Simulation summary

cubic YCu7O12 (Im-3, No. 204) (at 300 K) was studied in r²SCAN, where its lattice thermal conductivity without isotope scattering equals 13 W m-1 K-1, its isochoric heat capacity per unit volume equals 3.33 MJ/(m³ K), its specific-heat-weighted anharmonic phonon linewidth in percent of frequency equals 1.8 and its size of cubic forces relative to harmonic forces in per cent for classical thermal motion equals 14.
monoclinic NaBaBO3 (C2/m, No. 12) (at 300 K) was studied in r²SCAN, where its lattice thermal conductivity without isotope scattering equals 1.8 W m-1 K-1 and its isochoric heat capacity per unit volume equals 2.24 MJ/(m³ K).
Zn4P6ON12 (I-43m) (at 300 K) was studied in r²SCAN, where its lattice thermal conductivity without isotope scattering equals 30 W m-1 K-1, its isochoric heat capacity per unit volume equals 2.18 MJ/(m³ K), its specific-heat-weighted anharmonic phonon linewidth in percent of frequency equals 0.99 and its size of cubic forces relative to harmonic forces in per cent for classical thermal motion equals 11.